DFT results

Within r2SCAN+SOC, valence-band holes in anti-NiAs-type NbN (remark: The undoped crystal's own electrons and holes change the coefficient by 10 μV/K or more up to 10²¹ per cm³ at 300 K, up to 10²¹ at 600 K and up to 10²¹ at 900 K, and the second set's often at heavier doping and lower temperature too. Those values hang on the overlap, and on giving electrons and holes the same relaxation time. r2SCAN can close a real gap. HSE06 gives these bands no gap) is found to have a maximum PF/τ at 300 K of 0.98 ×10¹⁰ W/(m K² s), a maximum PF/τ at 600 K of 3.9 ×10¹⁰ W/(m K² s) and a maximum PF/τ at 900 K of 8.1 ×10¹⁰ W/(m K² s).
Within r2SCAN+rVV10 shifted to the HSE06 gap, C12H24INaO6 in R-3 is found to have a refractive index for 589 nm light polarised normal to the c axis of 1.63 and a real part of the refractive index for E ∥ c at 589 nm of 1.64.
Within r2SCAN+rVV10, PtTa2Se6 in C2/m is found to have an average interband ε₂ between 800 and 2500 nm of 4.8.
Within r2SCAN+U, Ca4Mn3SbO12 in P-1 is found to have a net spin magnetisation including spin-orbit coupling of 10.00 μB per formula unit.
Within PET-MAD-S 1.6 (machine-learned potential), Ga4NPAs2 in I-42m is found to have a volume per atom of 18.8 Å³/atom.
Within r2SCAN, TaScO4 in Pnc2 (remark: signs depend on the cell's orientation) is found to have an electronic contribution to the Pockels coefficient r33 of 0.34 pm/V, an electronic contribution to the Pockels coefficient r42 of 0.51 pm/V, an electronic contribution to the Pockels coefficient r23 of 0.48 pm/V, an electronic contribution to the Pockels coefficient r13 of 0.34 pm/V and an electronic contribution to the Pockels coefficient r51 of 0.37 pm/V.
AcSbS3 in P2_1/c was studied in r2SCAN+rVV10, where its formation energy per atom equals -1.46 eV atom⁻¹.
LiZnPO4 in Pna21 was studied in r2SCAN, where its theoretical E_g^dir equals 4.94 eV.
Cs2CoVS4 in Fddd was studied in r2SCAN+rVV10, where its density of states effective mass for electrons equals 13 m_0, its N_C (300 K) equals 1.2e+21 cm⁻³, its energy separation to the next conduction band of the same spin equals 0.00 eV, its hole effective mass equals 2.7 m_0, its effective hole mass for density of states calculations equals 3.7 m_0 and its N_V (300 K) equals 1.8e+20 cm⁻³.
CaS(100) (Fm-3m) covered by Cu2CdGeS4(010) (Pmn2_1) was studied in r2SCAN+rVV10, where its ideal work of separation equals 0.44 J/m², its smallest cross-interface atomic separation equals 2.20 Å and its interface dipole potential step ΔV equals 1.12 eV.
LaFeIrAsP in C222 was studied in HSE06, where its lowest zone-centre optic mode frequency (negative when imaginary) equals 49.66 cm^-1.
Within r2SCAN, AuNiMn2N in P4/mmm is found to have a maximum integrated spin magnetization within an atomic sphere of 3.34 μ_B and an E(best non-AM order) − E(best AM order) of -101 meV per magnetic atom.
Within r2SCAN, Ga2V2Ta in C2/m is found to have a real permittivity ε′ at 633 nm of 2.4 and an Im(ε) at 633 nm of 24.
Within r2SCAN+U, olivine CoPO4 is found to have an occupation n_3d per Co atom of 6.8, a mean energy of the filled cobalt 3d states measured from the valence band edge of -4.64 eV, an occupation n_3p per P atom of 1.0, a mean energy of the filled phosphorus 3p states measured from the valence band edge of -5.12 eV, an occupation n_2p per O atom of 5.0 and a mean energy of the filled oxygen 2p states measured from the valence band edge of -2.96 eV.
PuFeK2O6 in Fm-3m was studied in r2SCAN+U, where its shortest Fe–O bond length equals 2.02 Å, its shortest Pu–O bond length equals 2.02 Å and its shortest K–O bond length equals 2.85 Å.
Within r2SCAN with HSE06 band edges, Cd on Cu's site in Cu3N in Pm-3m (remark: further charges may be stable) is found to have an E(-1/+1) - E_VBM of 0.80 eV.